DFT results

Compound; Space group; Method; Refractive index at 589 nm with excitons
LuHOSe; P2_1/m; HSE06+BSE; 2.479
CaSr2O3; P-3m1; G0W0+BSE; 1.958
Al2CaS4; I422; HSE06+BSE; 2.422